Computed values

Task: estimate the r2SCAN+rVV10 result for GeSnSeTe [#186].
Answer: hole mass (harmonic mean over directions) 0.461 m_e

Task: estimate the r²SCAN result for InCu2Lu2 [#127].
Answer: states at the Fermi level 0.67 per eV per atom

Q: What does r2SCAN+rVV10 give for the tetragonal Ti5Te4 (110)/triclinic HfZrO4 (001) [baddeleyite (001)] interface (remark: this method failed a lab check: work of separation)?
A: The work of separation is 1.08 J/m².

Q: What does an independent-particle absorption spectrum (r2SCAN, shifted to HSE06's gap) give for W2LaRbO8 [#12]?
A: The calculated height of the onset of absorption above the band gap is 0.06 eV, the birefringence at 589 nm is 0.025 and the refractive index at 589 nm is 2.05.

Task: estimate the r2SCAN+SOC result for Cu2Ru6Ti7Ta [#47] (pair in the middle configuration) (remark: doubtful: it includes the strain energy of another functional's geometry).
Answer: interaction energy of the pair (negative for attraction) 0.006 eV

Q: What does r2SCAN+U+rVV10 give for NiClF2 [#166]?
A: The net moment is 0.37 μB/atom.

Task: estimate the r²SCAN result for Fe5La2Si4 [#69].
Answer: elastic constant (C11) 180 GPa, elastic constant (C12) 58.6 GPa, elastic constant (C13) 91.3 GPa, elastic constant (C22) 138 GPa, elastic constant (C23) 77.2 GPa and elastic constant (C33) 155 GPa

Q: What does SCAN give for Ba4SSe3 [#123] (remark: doubtful: it includes the strain energy of another functional's geometry)?
A: The energy of formation is -2.37 eV/atom.

Task: estimate the r²SCAN result for CdOsK2H6 [#164].
Answer: electron density of states mass 2.1 m_e, effective density of conduction states at 300 K 7.4e+19 per cm³, distance to the next conduction band 0.53 eV, hole mass 5.9 m_e, hole density of states mass 16 m_e and effective density of valence states at 300 K 1.6e+21 per cm³

Q: What does r²SCAN give for the 99Ru Mössbauer spectrum of YRuPtSi2 [I-4m2]?
A: The isomer shift against Ru metal (Ru) is -0.40 mm/s, the quadrupole coupling (Ru) is -0.30 mm/s, the field gradient Vzz (Ru) is -3.92 ×10²¹ V/m² and the field gradient's asymmetry (Ru) is 0.00.

Task: estimate the r2SCAN with HSE06 band edges result for interstitial F in orthorhombic YF3 [Pnma] (in the growth that favours it most).
Answer: formation energy with Fermi level at valence band top (charge +1) 1.22 eV, formation energy with Fermi level at valence band top (charge 0) 2.61 eV and formation energy with Fermi level at valence band top (charge -1) 5.51 eV

Task: estimate the PBEsol result for ZnAu2GeSe4 [#121].
Answer: volume 24.2 Å³/atom

Q: What does r²SCAN give for YTiIr [P4/nmm]?
A: The absorption of a small sphere in water (400 to 700 nm) is 14 μm²/μm³ and the absorption of a small sphere in water (700 to 1350 nm) is 6.6 μm²/μm³.

Task: estimate the r2SCAN+rVV10 result for the rhombohedral Ti5Al2C3 (0001)/orthorhombic LaYO3 (110) interface (remark: this method failed a lab check: work of separation).
Answer: work of separation 2.26 J/m²

Task: estimate the r²SCAN result for Ti2MgN3 [#164].
Answer: net moment 0.00 μB/atom

Q: What does r²SCAN give for Ba4CaMg [P4/mmm]?
A: The resistivity times mean free path along worst axis is 97.4 ×10⁻¹⁶ Ω m².

Task: estimate the r2SCAN + spin-orbit coupling result for holes in YSc3(BO3)4 [R32].
Answer: Seebeck coefficient at 300 K (doping 1e+18 per cm³) 658 μV/K, Seebeck coefficient at 300 K (doping 1e+19 per cm³) 461 μV/K, Seebeck coefficient at 300 K (doping 1e+20 per cm³) 271 μV/K and Seebeck coefficient at 300 K (doping 1e+21 per cm³) 121 μV/K

Task: estimate the r2SCAN+rVV10 result for h-MnYO3 [#185].
Answer: energy of formation -3.09 eV/atom

Q: What does r2SCAN+rVV10 give for Sr4BiI5 [C2/m]?
A: The mean Bader basin volume (Sr) is 21.1 Å³, the mean Bader basin volume (Bi) is 58.2 Å³ and the mean Bader basin volume (I) is 57.5 Å³.

Q: What does r2SCAN+rVV10 with HSE06 band edges give for Ia-3 Gd2O3(110) on P-43m Cu3TaTe4(110) (remark: 4f levels left out)?
A: The valence offset (film less substrate) is -1.93 eV and the conduction offset (film less substrate) is 1.83 eV.

Q: What does r2SCAN+rVV10 give for ScTeSe [Cmcm]?
A: The field gradient Vzz (Se) is 2.88 ×10²¹ V/m² and the field gradient's asymmetry (Se) is 0.13.

Q: What does r2SCAN with HSE06 band edges give for a Pb-for-Bi substitution in zircon-type VBiO4?
A: The zero phonon line (electron capture at charge 0) is 2.84 eV, the relaxation energy (electron capture at charge 0) is 0.64 eV, the mean phonon energy (electron capture at charge 0) is 71 meV, the lower bound on the Huang Rhys factor (electron capture at charge 0) is 9.0, the classical barrier to nonradiative capture (electron capture at charge 0) is 1.89 eV and the emission peak if radiative (electron capture at charge 0) is 2.20 eV.

Task: estimate the HSE06 + spin-orbit coupling result for hole-type charge carriers in wurtzite CdO.
Answer: Seebeck coefficient at 300 K (doping 1e+18 per cm³) 605 μV/K, Seebeck coefficient at 300 K (doping 1e+19 per cm³) 408 μV/K, Seebeck coefficient at 300 K (doping 1e+20 per cm³) 223 μV/K and Seebeck coefficient at 300 K (doping 1e+21 per cm³) 78 μV/K

Q: What does HSE06 give for the (010) surface of TiV2WN2 [Imm2] (6.3 Å film) (remark: doubtful: it includes the strain energy of another functional's geometry)?
A: The surface energy is 2.16 J/m2.

Q: What does r²SCAN give for BaSrGe [P4/nmm]?
A: The energy of formation is -0.63 eV/atom.

Task: estimate the HSE06 result for a (100)-oriented slab of Bi2CaF8 (thickness t ≈ 8 Å (ordered-cell indices), H substitution at the outermost F sites).
Answer: calculated band gap 3.92 eV

Q: What does r²SCAN give for Tl8Bi [I4/mmm]?
A: The mean Bader charge (Tl) is 0.03 e and the mean Bader charge (Bi) is -0.27 e.

Q: What does r²SCAN give for Al2C [#164]?
A: The bulk modulus is 135 GPa.

Task: estimate the r²SCAN result for amorphous Hf70Mg22Si8 oxynitride with 20% N (remark: a learned potential made the glass).
Answer: static dielectric constant 17.405

Q: What does r²SCAN give for ZnRhRuSb [#216]?
A: The mean Bader charge (Ru) is -0.46 e, the mean Bader charge (Rh) is -0.57 e, the mean Bader charge (Zn) is 0.49 e and the mean Bader charge (Sb) is 0.54 e.

Task: estimate the HSE06 result for Li2B3O4F3 [P212121].
Answer: calculated least direct gap 8.51 eV and calculated band gap with spin-orbit coupling 8.48 eV

In the lab, FeNbSb (F-43m) shows a = 5.95 Å (half-Heusler).
Q: What does MS2 give for FeNbSb [#216]?
A: The lattice constant a is 5.897 Å.